First-principles data

orthorhombic WTe₂ (Pnma)
functional: r²SCAN
net moment m per formula unit: 0.00 μB

BeGe4O9 (Pm)
functional: HSE06
magnetic moment per formula unit: 0.00 μB

rhombohedral TiNiCl₆ (R3)
functional: rev-vdW-DF2
remark: another spin order may be lower
net magnetic moment: 2.0 μB/formula unit

tetragonal ZnPt₂Co (P4mm)
functional: PBEsol
remark: another spin order may be lower
magnetic moment: 1.83 μB per formula unit

monoclinic MoSbO₅ (C2/c)
functional: r²SCAN+rVV10
magnetic moment per formula unit: 0.00 μB

tetragonal Pu₂SbP (P4/mmm)
functional: MGGAC
remark: another spin order may be lower
magnetic moment: 9.97 μB/formula unit

rhombohedral SnBa₂PoO₆ (R-3)
functional: r²SCANh
net magnetic moment: 0.00 μB/formula unit

rhombohedral Sc₅B₄N₂H₂ (R-3m)
functional: r²SCAN
total magnetic moment: 0.00 μB per formula unit

perovskite CuKF₃ (I4/mcm)
functional: vdW-DF2
remark: in its own antiferromagnetic order
magnetic moment per formula unit: 0.00 μB

monoclinic WLaBa₂O₆ (P2₁/c)
functional: r²SCAN+U
remark: the magnetic order is undecided
magnetic moment: 1.0 μB per formula unit

orthorhombic VSi₂O₂N₃ (Cmcm)
functional: r²SCAN
total spin moment per formula unit: 0.00 μB

trigonal Re₂SSe₂Te (P3m1)
functional: PBEsol
total magnetic moment: 0.37 μB per formula unit